First-principles data

* Se [R-3m, #166], 2 GPa: r2SCAN+D3(BJ) change in volume -6.311 %
* MgAgAu [Cmcm, #63]: r2SCAN mean interband ε2 from 800 to 2500 nm 42
* BaPt [R-3m, #166]: PBEsol formation energy -0.6 eV per atom
* SnPbAuI7 [P1, #1]: r2SCAN calculated smallest direct gap 1.070 eV
* Sc3S [Cmcm]: r2SCAN mean field temperature 87 K, magnon bandwidth 139 meV
* NiRhSi [Pnma, #62]: r2SCAN unscreened plasma energy of free electrons 2.71 eV, least unscreened plasma energy over polarisations 2.38 eV, lowest plasmon 19.97 eV, sunlight absorbed by an opaque piece 48 %, daylight through a 10 nm film 26 %, width of hyperbolic range 0.00 eV
* NbSe2Br2 [P-1, #2]: HSE06 + SOC undoped Seebeck coefficient with scattering by density of states (900 K) -372 μV/K
* NiIr7 [I4/mmm, #139]: optB86b-vdW volume 14 Å³ per atom